[DFT-r2SCAN] CaThGe3 (P-4m2): unit-cell volume (Z = 2) = 237.0 Å³, volume per atom = 23.70 Å³
[r²SCAN+rVV10] monoclinic Sn2Pt2SSe7 (Cm): unit-cell volume (24 atoms) = 563.9 Å³
[MS1] orthorhombic CsBeBr3 (Cmc21): unit-cell volume (20 atoms) = 731.1 Å³
[DFT-PBEsol] rhombohedral PbSnMg2Se4 (R3m): unit-cell volume (hexagonal axes, Z = 3) = 573.9 Å³
[r²SCAN+rVV10] triclinic AuS3Br (P1): unit-cell volume (5 atoms) = 129.0 Å³
[DFT-PBEsol] orthorhombic La6Cu3Ni (Amm2): unit-cell volume (Z = 2) = 496.5 Å³
[DFT (LDA)] orthorhombic SnCdSTe (Pmn21): unit-cell volume (Z = 2) = 228.2 Å³
[PET-OMat-S (machine-learned potential)] monoclinic Ti5Te2Se2 (C2/m): unit-cell volume = 359.6 Å³, number of formula units Z = 2
[DFT-r2SCAN] Y3Mg2AgAu3 (Amm2): unit-cell volume = 399.4 Å³, number of formula units Z = 2, volume per atom = 22.19 Å³
[MS-PBEl] tetragonal Zr5Li (P4/mmm): unit-cell volume (Z = 1) = 134.7 Å³
[DFT-r2SCAN] tetragonal Ba4TiSn3S12 (I4mm): unit-cell volume (40 atoms) = 1079 Å³
[DFT-r2SCAN] orthorhombic Sc7In3 (Cmmm): unit-cell volume (Z = 2) = 462.8 Å³, volume per atom = 23.14 Å³
[DFT-r2SCAN] CuSnAs (P63mc): unit-cell volume = 133.7 Å³, number of atoms in the cell = 6
[TM] NbRu5C4 (P4/mmm): unit-cell volume = 107.6 Å³, number of formula units Z = 1, volume per atom = 10.76 Å³
[DFT-r2SCAN] monoclinic Sr8Rh2P (C2/m): unit-cell volume = 876.5 Å³, number of formula units Z = 2
[DFT-PBEsol] KPt2B2 (I4/mmm): unit-cell volume = 173.8 Å³, number of formula units Z = 2
[PET-OMAD-S+D3(BJ) (machine-learned potential)] stannite Cu2HgSnSe4: unit-cell volume = 372.5 Å³, number of atoms in the cell = 16
[DFT-r2SCAN] cubic MgYPdAg (F-43m): unit-cell volume (16 atoms) = 320.2 Å³, volume per atom = 20.02 Å³
[DFT-PBE] cubic In4SbAs3 (P-43m): unit-cell volume = 253.0 Å³, number of formula units Z = 1, volume per atom = 31.62 Å³
[rev-vdW-DF2] monoclinic Zr4SSe6Te (Cm): unit-cell volume = 616.2 Å³, number of formula units Z = 2
[r²SCAN+rVV10] orthorhombic Nd2Te5 (Cmcm): unit-cell volume (Z = 4) = 871.9 Å³, volume per atom = 31.14 Å³
[r²SCAN+rVV10] TlP (P212121): unit-cell volume = 422.1 Å³, number of atoms in the cell = 16
[r²SCAN+rVV10] tetragonal SiSeS (I4122): unit-cell volume (Z = 8) = 579.1 Å³, volume per atom = 24.13 Å³
[r²SCAN+rVV10] tetragonal Ce2BiTe (P4/mmm): unit-cell volume = 136.8 Å³, number of atoms in the cell = 4